DFT results

Compound & Space group & System & Theory & Remark & Result & observed \\
\hline
YOF & Pnma & - & r2SCAN & - & upper limit of the phonon spectrum 635 cm-1; maximum ω$_{LO}$(Γ) 635 cm-1; average phonon frequency ⟨ω⟩ 299 cm-1; Debye temperature from the mean phonon frequency 573 K; max. phononic bandgap width 0 cm-1; phonon zero-point energy E$_{ZP}$ 55.6 meV/atom & - \\
NiAl(110)/bixbyite-type Sc$_{2}$O$_{3}$(110) & - & - & r²SCAN+rVV10 & this method failed a lab check: a work of adhesion's change between two substrates & work of separation 1.11 J/m^2; work of adhesion (capped at twice the metal surface energy) 1.11 J/m^2; contact angle (CA) 117 deg & - \\
orthorhombic TaAsO$_{4}$ & Pna2$_{1}$ & - & r2SCAN & - & r2SCAN electronic dielectric constant 4.87 & - \\
monoclinic manganese niobium oxide Mn$_{3}$NbO$_{8}$ & Cc & - & r²SCAN+U & - & calculated direct gap E$_{g}$^dir 1.19 eV & - \\
tetragonal Ba$_{2}$Cu$_{2}$Cm$_{2}$Ti$_{2}$O$_{11}$ & P4/mmm & - & r²SCAN+U & - & average QTAIM atomic volume of Ba 21.7 Å^3; average QTAIM atomic volume of Cu 9.8 Å^3; average QTAIM atomic volume of Cm 16.2 Å^3; average QTAIM atomic volume of Ti 6.6 Å^3; average QTAIM atomic volume of O 12.1 Å^3 & - \\
PbCl$_{2}$(100) on top of BaSnO$_{3}$(100) & - & - & r²SCAN+rVV10 & - & work of separation 0.591 J/m^2; smallest cross-interface atomic separation 2.38 angstrom; interface dipole Δ 1.61 eV & - \\
monoclinic Sc-Pd-Ga-Al compound Sc$_{2}$Pd$_{2}$GaAl$_{3}$ & Cm & - & r2SCAN & - & electron occupation of the 3d subshell per scandium atom 1.8; Sc 3d-band center vs. E$_{F}$ (occupied states) -1.85 eV; electron occupation of the 4d subshell per palladium atom 9.3; Pd 4d-band center vs. E$_{F}$ (occupied states) -4.02 eV; electron occupation of the 4s subshell per gallium atom 1.1; Ga 4s-band center vs. E$_{F}$ (occupied states) -6.81 eV & - \\
ZnAlPSe & R3m & Si on Al's site, in the growth that favours it most & r²SCAN with HSE06 band edges & - & formation energy E$_{f}$ of the defect with charge +1 for a Fermi level at the top of the valence band -0.90 eV; formation energy E$_{f}$ of the defect with charge -1 for a Fermi level at the top of the valence band 4.16 eV & - \\
tetragonal Ag-Cu-In compound Ag$_{4}$CuIn & P4/mmm & - & MACE-MPA-0 (machine-learned potential) & - & lowest zone-center optical phonon frequency (negative if imaginary) 51.18 cm-1 & - \\
monoclinic barium gold germanide Ba$_{3}$Au$_{4}$Ge$_{2}$ & C2/m & - & r2SCAN & - & mean Bader effective charge Q$_{B}$ of Ba 1.35 e; mean Bader effective charge Q$_{B}$ of Au -0.81 e; mean Bader effective charge Q$_{B}$ of Ge -0.40 e & - \\
triclinic TlAg$_{2}$(CO$_{3}$)$_{2}$ & P-1 & - & r2SCAN & - & energy above the hull (EAH) 72 meV/atom; cohesion energy 4.59 eV per atom; ρ 5.48 g/cm3; formation energy E$_{f}$ calculated with spin–orbit coupling (SOC) -0.928 eV per atom & - \\
Au8GaSi2 & C2/m & - & r2SCAN & - & gold 5d density of states at the Fermi energy per eV per gold atom 0.077; gallium 4s density of states at the Fermi energy per eV per gallium atom 0.098; gallium 4p density of states at the Fermi energy per eV per gallium atom 0.34; silicon 3p density of states at the Fermi energy per eV per silicon atom 0.31 & - \\
ZnV2O4 & P1 & - & r²SCAN+U & - & energy above the hull (EAH) 49 meV/atom; ρ 5.13 g/cm3 & ZnV2O4 (Fd-3m): density = 5100 kg/m³ \\
monoclinic cesium potassium manganese bromide CsKMn$_{2}$Br$_{6}$ & C2/c & - & r²SCAN+U+rVV10 & - & energy above the hull (EAH) 88 meV/atom; ρ 3.47 g/cm3 & - \\
gamma-lithium orthothiophosphate(010) slab & - & terminated by Li$_{2}$S$_{2}$ over PS & r2SCAN & - & out-of-plane displacement of outer lithium atoms (positive away from the slab centre) -0.33 angstrom; out-of-plane displacement of outer sulfur atoms (positive away from the slab centre) 0.09 angstrom & - \\
tetragonal Rb$_{2}$CaF$_{2}$I$_{2}$ & I4/mmm & - & r2SCAN & - & formation energy per atom -2.71 eV per atom & - \\